[DFT-r2SCAN] ZrSiSe (P4/nmm), (100)-oriented surface, 9.0 Å film: work function = 4.58 eV
[DFT-PBEsol] Nb2CN (Imm2), (100)-oriented surface, 4.5 Å film: work function = 3.60 eV